Crystal	Symmetry	Method	Remark	Total magnetic moment [μB per formula unit]
rhombohedral Rb2Mg7Mo12O32	R-3m, rhombohedral	DFT-r2SCAN	-	0.00
cubic NaPd2Pb	Fm-3m, cubic	r2SCAN+rVV10	-	0.00
delafossite NdCuO2	-	DFT-r2SCAN	4f moments left out	0.00
MgMnOSe	Pm	DFT-PBEsol	-	0.00
trigonal bismuth telluroiodide	P3m1, trigonal	r2SCAN+D3	-	0.00
Hf8FeCoZn2	I4/mmm	DFT (LDA)	another spin order may be lower	0.77
monoclinic Cr3Se4	C2/m, monoclinic	DFT-PBE	-	0.00
cubic Ru2FeV	Fm-3m, cubic	revPBE	-	4.21